{"compound": "rhombohedral NbVC₂", "space_group": "R-3m", "method": "r²SCAN", "unit cell volume (hexagonal axes, 12 atoms) [Å³]": 121.3, "volume per atom [Å³]": 10.11}